Computed values

Q: What does r2SCAN with spin–orbit coupling give for conduction-band electrons in CdSbS2Br [C2/m]?
A: The highest power factor over relaxation time (300 K) is 14 ×10¹⁰ W/(m K² s), the highest power factor over relaxation time (600 K) is 26 ×10¹⁰ W/(m K² s) and the highest power factor over relaxation time (900 K) is 33 ×10¹⁰ W/(m K² s).

Q: What does HSE06 with spin–orbit coupling give for conduction-band electrons in Al5P3Se3 [Pmm2]?
A: The highest power factor over relaxation time (with a coefficient of at least 100 microvolt per K, 300 K) is 4.8 ×10¹⁰ W/(m K² s) and the highest power factor over relaxation time (with a coefficient of at least 100 microvolt per K, 600 K) is 19 ×10¹⁰ W/(m K² s).

Q: What does HSE06 with spin–orbit coupling give for holes in K2NaAlF6 [Fm-3m] (remark: The holes are so heavy that they may hop rather than move in bands, which the calculation assumes)?
A: The highest power factor over relaxation time (300 K) is 28 ×10¹⁰ W/(m K² s), the highest power factor over relaxation time (600 K) is 31 ×10¹⁰ W/(m K² s) and the highest power factor over relaxation time (900 K) is 29 ×10¹⁰ W/(m K² s).

Q: What does HSE06 with spin–orbit coupling give for holes in ordered In0.75Al0.25N [Cm]?
A: The highest power factor over relaxation time (with a coefficient of at least 100 microvolt per K, 300 K) is 7.4 ×10¹⁰ W/(m K² s).